Ba2LaO6Te [C2/m, #12] by DFT (r2SCAN) → net spin moment 0.05 μB per atom
BiTe2Y3 [Immm, #71] by r2SCAN+rVV10 → net spin moment 0.00 μB per atom
AgGaY2 [Fm-3m, #225] by DFT (r2SCAN) → net spin moment 0.00 μB per atom
O5SiW [P4/n, #85] by r2SCAN+U → net spin moment 0.00 μB per atom
AgMnSc2 [P4/mmm, #123] by vdW-DF-cx → net spin moment 0.23 μB per atom
ThCr2Si2-type As2BaPd2 by DFT-LDA → net spin moment 0.00 μB per atom
Dy2Ta3Ge4 [Pnma] by DFT (r2SCAN) (remark: 4f moments left out) → net spin moment 0.00 μB per atom
HoPd5Si [P4/mmm] by DFT (r2SCAN) (remark: 4f moments left out) → net spin moment 0.00 μB per atom